Simulation summary

Within r²SCAN, GaRh4V3 in P2_1 is found to have an energy above hull of 31 meV/atom, a cohesive energy of 5.33 eV/atom, a states at Fermi level of 0.47 per eV per atom, an unenhanced Sommerfeld coefficient of 8.88 mJ/(mol K²) and a density of 9.68 g/cm³.